Simulation summary

Q: What does dielectric-dependent PBE0 give for the amorphous Al2Si2O7/single-layer MoSe2 heterojunction (remark: a learned potential made the glass; this method failed its lab check)?
A: The calculated energy gap of the insulator is 8.554 eV.

Q: What does r2SCAN give for Y2PtSe (Cmcm)?
A: The average volume per atom is 23 A^3/atom.

Q: What does HSE06 give for Y2MnO4(AsO4) (I-4m2)?
A: The calculated minimum direct band gap is 3.31 eV.

Q: What does HSE06 give for TcSe3O4 (Pm)?
A: The calculated energy band gap is 0.5 eV.

Q: What does r2SCAN give for the (01-11) surface of Ba3ZrSn2O9 (P-3m1) (ending in ZrSn2O6 over Ba3O3 and, on the other side, ending in Ba3O3 over ZrSn2O6)?
A: The average surface energy is 1.20 J/m2, the occupied surface-state energy relative to the VBM is 0.49 eV, the empty surface state depth below E_C is 1.23 eV and the tensile surface stress averaged over both faces and all in-plane directions is 2.2 N/m.

Q: What does r2SCAN give for Mg2PdCuGa4 (Amm2)?
A: The modulus of elasticity in shear is 40.6 GPa, the elastic modulus (E) is 106 GPa, the transverse contraction ratio is 0.31, the crystallographic density D_x is 6.30 g cm⁻³, the incompressibility K is 90.5 GPa and the A^U is 0.42.

Q: What does r2SCAN give for CaBi2NbO8 (Cmmm)?
A: The product of resistivity and electron mean free path along the least favourable axis is 169 ×10⁻¹⁶ Ω m².

Task: estimate the LDA result for In3GaAs3Sb (Pmm2) (remark: without LO-TO splitting).
Answer: highest phonon wavenumber at q = 0 (without LO–TO splitting) 246 1/cm

Task: estimate the r2SCAN+U result for MgMn3TiO8 (C2/m).
Answer: electron effective mass 3.00 mₑ

Task: estimate the r2SCAN+rVV10 shifted to the HSE06 gap result for Rb2Ag2NpTe4 (C2/m).
Answer: calculated absorption onset energy minus bandgap 0.42 eV, lowest photon energy with direct absorption coefficient α_dir ≥ 10 μm⁻¹ 1.71 eV, α_dir(589 nm) 11 per μm and ideal solar cell efficiency for a 0.5 μm thick absorber with direct absorption only 17.0 %

Q: What does r2SCAN+rVV10 with HSE06 band edges give for a Ho atom occupying a Cs lattice site in cesium tetrathioarsenate (Pnma) (8d site (0.04, 0.54, 0.3)) (remark: further charges may be stable)?
A: The number of unpaired electrons outside 4f shells in charge state +2 is 0.00, the number of unpaired electrons outside 4f shells in charge state +1 is 1 and the number of unpaired electrons outside 4f shells in charge state 0 is 0.00.

Task: estimate the Boltzmann equation in r2SCAN result for Y4C7 (P21/c).
Answer: relative coherence contribution to the lattice thermal conductivity at 300 K (BTE, r2SCAN) 6.48 % and mean ratio of phonon line width to phonon frequency at 300 K (DFT-BTE, r2SCAN) 1.45 %

Q: What does r2SCAN give for BaCu2Se2 (Pnma)?
A: The vibrational Helmholtz energy A_vib at 50 K is 20 meV per atom, the vibrational Helmholtz energy A_vib at 100 K is 14 meV per atom, the vibrational Helmholtz energy A_vib at 200 K is -13 meV per atom, the vibrational Helmholtz energy A_vib at 298 K is -51 meV per atom, the vibrational Helmholtz energy A_vib at 600 K is -213 meV per atom and the vibrational Helmholtz energy A_vib at 1000 K is -488 meV per atom.

Task: estimate the r2SCAN+rVV10 result for the (40-1) surface of LiTi2S4 (C2/m).
Answer: surface energy σ 0.5 J/m2

Q: What does r2SCAN+rVV10 give for C6H18Cl2N6Pt (P21/c)?
A: The E_f is -0.3 eV atom⁻¹.

Task: estimate the r2SCAN result for yttrium sesquicarbide (I-43d).
Answer: E_f -0.4 eV atom⁻¹

Q: What does r2SCAN give for Ca2Ir3O8 (C2/m)?
A: The number of electrons in occupied 5d states per Ir atom is 6.7, the VBM-referenced center of mass of the occupied Ir 5d partial DOS is -3.30 eV, the number of electrons in occupied 2p states per O atom is 5.0 and the VBM-referenced center of mass of the occupied O 2p partial DOS is -4.59 eV.

Task: estimate the r2SCAN result for VPdPt (Cmcm).
Answer: elastic modulus c11 381 GPa, elastic modulus c12 127 GPa, elastic modulus c13 115 GPa, elastic modulus c22 318 GPa, elastic modulus c23 152 GPa and elastic modulus c33 353 GPa

Q: What does r2SCAN and r2SCAN+rVV10 give for SrCaMgP2 (Cmc21)?
A: The refractive index for light polarized along the a axis is 2.671, the n_b is 2.650 and the refractive index n_c (E ∥ c) is 2.665.

Task: estimate the vdW-DF3-opt2 result for aluminum arsenide.
Answer: orientation-averaged shear modulus G 40.7 GPa, isotropic Young's modulus 102 GPa, orientation-averaged Poisson's ratio 0.254, elastic stiffness coefficient c11 106 GPa, elastic stiffness coefficient c12 51.0 GPa and elastic stiffness coefficient c13 51.0 GPa
As measured, AlAs (F-43m) has a shear modulus of 42.4 GPa, a Young's modulus of 116 GPa, a Poisson's ratio of 0.26 (zincblende), a C11 of 119.3 GPa (zinc blende, 300 K) and a C12 of 57.2 GPa (zinc blende, 300 K).

Task: estimate the r2SCAN result for BiScTaO6 (P42nm).
Answer: first-neighbor distance r(Ta–O) 1.96 Å, first-neighbor distance r(Sc–O) 2.10 Å and first-neighbor distance r(Bi–O) 2.20 Å

Task: estimate the r2SCAN result for ScMn6Ge6 (P6/mmm) (remark: without LO-TO splitting).
Answer: highest phonon wavenumber at q = 0 (without LO–TO splitting) 344 1/cm

Q: What does r2SCAN give for YPdZn4 (F-43m)?
A: The wavelength at the reflectance minimum is 400 nm and the dip reflectivity R_dip is 39 %.

Task: estimate the r2SCAN with spin–orbit coupling result for V5ZnAl4 (P4/mmm).
Answer: magneto-crystalline anisotropy energy density K_MCA 0.26 MJ/m³ and magnetocrystalline anisotropy energy 0.047 meV per magnetic atom

Q: What does r2SCAN give for BaAg2SiS4 (I222)?
A: The average volume per atom is 23 A^3/atom.

Q: What does PBEsol give for orthorhombic yttrium indium oxide (sheared by +2.25% between the [001] and [010] axes)?
A: The calculated minimum vertical band gap is 2.772 eV.

Q: What does LDA+SOC give for Pd3Ga (P63/mmc)?
A: The electronic density of states near the Fermi level (within about 0.2 eV) is 0.878 states/eV per atom.

Q: What does r2SCAN give for Zr2CuAg (Pmma)?
A: The electric field gradient V_zz at Cu is -1.08 ×10²¹ V/m², the EFG asymmetry (Cu) is 0.19, the Cu quadrupolar coupling constant C_Q (absolute value) is 5.76 MHz, the highest Cu NQR frequency is 2.90 MHz, the electric field gradient V_zz at Ag is -2.63 ×10²¹ V/m² and the EFG asymmetry (Ag) is 0.34.

Q: What does r2SCAN+rVV10 give for suredaite (PbSnS3) (temp. 300 K)?
A: The cubic force at classical thermal amplitudes (% of harmonic) is 17, the 100 × τ_4ph⁻¹/τ_total⁻¹ for heat-carrying modes is 9 and the off-diagonal contribution to lattice thermal conductivity in percent is 9.

Task: estimate the r2SCAN+rVV10 result for amorphous Zn11.3Ga10.9In9.3Sn8.9O59.5 (remark: a learned potential made the glass).
Answer: mean Born effective charge (BEC) on gallium atoms 2.96 e, mean Born effective charge (BEC) on indium atoms 3.25 e, mean Born effective charge (BEC) on oxygen atoms -2.06 e, mean Born effective charge (BEC) on tin atoms 3.98 e and mean Born effective charge (BEC) on zinc atoms 2.16 e

Task: estimate the CHGNet 0.3.0 (machine-learned potential) result for AuInS2 (P42/m) (ε_biax = +1% in the (001) plane, all other strains zero).
Answer: E_strain 0.191 meV per atom and mean in-plane stress (negative in compression) 0.096 GPa

Task: estimate the HSE06 with spin–orbit coupling result for Ba2Bi2O2S3 (C2/m).
Answer: thermoelectric power of the undoped crystal at 900 K -27 μV/K